Calculated properties

We ran r2SCAN meta-GGA on YNb2Ru5B2 (space group Cmmm) and found that its E_above_hull is 0.0 meV atom⁻¹, its atomisation energy per atom is 6.62 eV/atom, its total density of states (TDOS) at E_F is 0.36 per eV per atom, its bare electronic specific heat coefficient γ is 8.5 mJ/(mol K²) and its mass density is 9.59 g/cc.
When YMgNi (space group P-62m) is calculated with r2SCAN meta-GGA, the E_above_hull is 33 meV atom⁻¹, the atomisation energy per atom is 3.75 eV/atom, the total density of states (TDOS) at E_F is 0.91 per eV per atom, the bare electronic specific heat coefficient γ is 6.39 mJ/(mol K²) and the mass density is 4.75 g/cc.
We ran r2SCAN+rVV10 on K2MnU2Se6 (space group C2/m) and found that its E_above_hull is 31 meV atom⁻¹, its atomisation energy per atom is 4.48 eV/atom, its total density of states (TDOS) at E_F is 0.23 per eV per atom, its bare electronic specific heat coefficient γ is 6.1 mJ/(mol K²), its mass density is 5.42 g/cc and its formation energy with SOC is -1.440 eV/atom.
When MgPd5Si (space group P4/mmm) is calculated with r2SCAN meta-GGA, the E_above_hull is 0.0 meV atom⁻¹, the atomisation energy per atom is 4.44 eV/atom, the total density of states (TDOS) at E_F is 0.31 per eV per atom, the bare electronic specific heat coefficient γ is 5.18 mJ/(mol K²) and the mass density is 9.09 g/cc.
When Ti3VZn4 (space group Pmmm) is calculated with r2SCAN meta-GGA, the E_above_hull is 32 meV atom⁻¹, the atomisation energy per atom is 3.29 eV/atom, the total density of states (TDOS) at E_F is 0.47 per eV per atom, the bare electronic specific heat coefficient γ is 8.88 mJ/(mol K²) and the mass density is 6.31 g/cc.
We ran r2SCAN meta-GGA on B33 ZrCo and found that its E_above_hull is 106 meV atom⁻¹, its atomisation energy per atom is 5.42 eV/atom, its total density of states (TDOS) at E_F is 0.68 per eV per atom, its bare electronic specific heat coefficient γ is 3.22 mJ/(mol K²) and its mass density is 7.60 g/cc. In experiments on ZrCo (Pm-3m), the density is 7.7 g/cm³.
We ran r2SCAN meta-GGA on Hf3NiIr2ZnAl2 (space group Amm2) and found that its E_above_hull is 16 meV atom⁻¹, its atomisation energy per atom is 6.01 eV/atom, its total density of states (TDOS) at E_F is 0.53 per eV per atom, its bare electronic specific heat coefficient γ is 11.34 mJ/(mol K²), its mass density is 12.4 g/cc and its formation energy with SOC is -0.827 eV/atom.
We ran r2SCAN meta-GGA on Y4NiTe (space group Pnma) and found that its E_above_hull is 36 meV atom⁻¹, its atomisation energy per atom is 4.54 eV/atom, its total density of states (TDOS) at E_F is 0.59 per eV per atom, its bare electronic specific heat coefficient γ is 8.34 mJ/(mol K²), its mass density is 5.71 g/cc and its formation energy with SOC is -0.636 eV/atom.
We ran r2SCAN meta-GGA on CuBSe2 (space group C2/m) and found that its E_above_hull is 99 meV atom⁻¹, its atomisation energy per atom is 3.91 eV/atom, its total density of states (TDOS) at E_F is 0.16 per eV per atom, its bare electronic specific heat coefficient γ is 1.52 mJ/(mol K²) and its mass density is 5.20 g/cc.
When V5Al2 (space group C2/m) is calculated with r2SCAN meta-GGA, the E_above_hull is 88 meV atom⁻¹, the atomisation energy per atom is 4.56 eV/atom, the total density of states (TDOS) at E_F is 0.58 per eV per atom, the bare electronic specific heat coefficient γ is 9.52 mJ/(mol K²) and the mass density is 5.18 g/cc.
When YPd12Bi3 (space group P4/mmm) is calculated with r2SCAN meta-GGA, the E_above_hull is 16 meV atom⁻¹, the atomisation energy per atom is 4.15 eV/atom, the total density of states (TDOS) at E_F is 0.51 per eV per atom, the bare electronic specific heat coefficient γ is 19.2 mJ/(mol K²), the mass density is 12.02 g/cc and the formation energy with SOC is -0.347 eV/atom.
We ran r2SCAN meta-GGA on Y6Pt13Ga4 (space group Im-3m) and found that its E_above_hull is 0.0 meV atom⁻¹, its atomisation energy per atom is 5.95 eV/atom, its total density of states (TDOS) at E_F is 0.27 per eV per atom, its bare electronic specific heat coefficient γ is 14.7 mJ/(mol K²), its mass density is 12.98 g/cc and its formation energy with SOC is -1.145 eV/atom.